DFT results

Crystal & Space group & System & Method & Remark & Result \\
\hline
Ti$_2$GaN (0001) [P6$_3$/mmc]/Zr$_3$GeO$_8$ (101) [I$\bar{4}$2m] & - & - & r2SCAN+rVV10 with HSE06 band edges & this method failed a lab check: a barrier's change between two metals on one substrate & electron barrier 0.90 eV; hole barrier 4.82 eV \\
Ga$_2$NAs & P3m1 & ε$_{biax}$ = +1.5% in the (11$\bar{2}$0) plane, all other strains zero & DFT-HSE06 & doubtful: the cell isn't fully relaxed & calculated band gap 0.00 eV \\